Simulation summary

- Ta2NbZn [#123]: r²SCAN volume-specific absorption cross-section σ_abs/V of a small sphere in H₂O (400–700 nm) 12 μm²/μm³, volume-specific absorption cross-section σ_abs/V of a small sphere in H₂O (700–1350 nm) 3.9 μm²/μm³
- Mn3Ni2(001) surface [#123], 7.6 Å thin film: HSE calculated band-gap energy 0.00 eV
- AlTiS3 [C2/m]: r²SCAN+rVV10 heat of formation -1.41 eV atom⁻¹
- SrAl3 [#194]: r²SCAN Drude plasma frequency 4.92 eV, Fermi-surface rms average of vF 6.25 ×10⁵ m/s, ρ0λ product 14.0 ×10⁻¹⁶ Ω m², ħω_p,min 3.62 eV, maximum plasma frequency 6.81 eV, ρλ product along the best axis 8.12 ×10⁻¹⁶ Ω m²
- YMgAlS4 [#74], T = 600 K: r²SCAN third-order force as a percentage of the second-order force for classical thermal displacements 26, percentage share of four-phonon interactions in the scattering of heat-conducting phonons 13, percentage of lattice thermal conductivity from wave-like tunnelling 13
- ordered Ba0.25Sr0.5Ca0.25Se [#65], ε_biax = -1.5% in the (010) plane: TPSSh calculated band-gap energy 2.63 eV
- orthorhombic BaZnOS(110) with an orthorhombic CaSO4(100) overlayer: r²SCAN+rVV10 work of separation 0.647 J/m2, smallest cross-interface atomic separation 2.23 Å, interface dipole Δ 0.388 eV
- hexagonal yttrium disilicide, substitutional As on the Si site, with 4.17% arsenic: r²SCAN N(E) within ~0.4 eV of EF 0.487 states/eV per atom